Calculated properties

Crystal & Symmetry & Theory & Result \\
\hline
SrNiP & P2$_1$3, cubic & DFT (r2SCAN) & small-sphere absorption in water over the 400–700 nm range 22 μm²/μm³; small-sphere absorption in water over the 700–1350 nm range 7.5 μm²/μm³ \\
CsMnF4·2H2O & C2/c & r2SCAN+U & ratio of bulk to shear moduli (K/G) 2.37; P-wave velocity V$_P$ 3.24 km/s; transverse speed of sound 1.69 km/s; mean acoustic wave velocity 1.89 km/s; Debye temperature (Θ$_D$) 240 K; κ$_{ph}$,min 0.67 W m-1 K-1 \\